DFT results

Compound & Space group & Theory & Remark & Total spin moment per formula unit [μB] \\
\hline
Cs$_2$Pt$_2$In & P-3m1 & r²SCAN+rVV10 & - & 0.00 \\
Co$_3$Pd & P6$_3$/mmc & DFT (r2SCAN) & - & 5.97 \\
Li$_3$CuS$_2$ & R3m & DFT (r2SCAN) & - & 0.00 \\
MgP$_2$TiTe$_6$ & C2 & DFT (LDA) & not the ground state & 0.13 \\
Na$_2$ZnPtO$_4$ & P2/m & DFT (r2SCAN) & - & 0.00 \\
SnWMo$_2$O$_8$ & P-1 & DFT (r2SCAN) & - & 0.00 \\
VRhAs & Pnma & DFT (PBE) & - & 0.00 \\
Mg5Te4S & I-4m2 & r²SCAN+rVV10 & - & 0.00 \\